Computed values

compound & symmetry & theory & result \\
\hline
PdAu5Al6 & C2/m & MACE-MPA-0 (machine-learned potential) & volume of the conventional unit cell 407.2 Å³; number of formula units Z 2 \\
Ti3VN2 & Imma & DFT-PBEsol & unit cell volume (24 atoms) 278.0 Å³ \\
ordered Ta0.5Nb0.5Ru & P4/mmm & DFT-PBE & unit cell volume 64.57 Å³; number of atoms in the cell 4 \\
AgAlSiSe4 & I-4 & DFT-r2SCAN & unit cell volume (Z = 2) 346.6 Å³ \\
Lu3ScCr6O24 & C2 & DFT-r2SCAN & unit-cell volume (68 atoms) 891.5 Å³ \\
In3Ga2P4Sb & Cm & MACE-MPA-0 (machine-learned potential) & cell volume 519.3 Å³; number of formula units Z 2 \\
CuYIn & P63/mmc & DFT-PBEsol & cell volume V (Z = 2) 125.0 Å³ \\
Hf2GeSiS2 & P-4m2 & DFT-PBEsol & volume of the unit cell 98.88 Å³; number of formula units Z 1; volume per atom 16.48 Å³ \\
Zr3C & C2/m & DFT-HSE06 & unit-cell volume (8 atoms) 153.4 Å³; volume per atom 19.18 Å³ \\
Ti2TaGe3 & P2/c & PET-OMat-S (machine-learned potential) & cell volume 202.8 Å³; number of atoms in the cell 12 \\
In4O3 & I4/mmm & DFT-PBEsol & unit cell volume (14 atoms) 226.8 Å³ \\
SnGe & P-6m2 & DFT (LDA) & conventional cell volume 112.5 Å³; number of formula units Z 2; volume per atom 28.12 Å³ \\
Rh2CuTi3 & Cmmm & DFT-PBEsol & unit cell volume 171.5 Å³; number of formula units Z 2; volume per atom 14.29 Å³ \\
Ho2NiMnO6 double perovskite & - & r²SCAN+U & unit cell volume 214.2 Å³; number of formula units Z 2 \\
InAlGa2P3Sb & Pm & DFT-PBEsol & cell volume V 187.6 Å³; number of formula units Z 1 \\
PbCd2O4 & Pbam & DFT-r2SCAN & unit cell volume 187.9 Å³; number of atoms in the cell 14 \\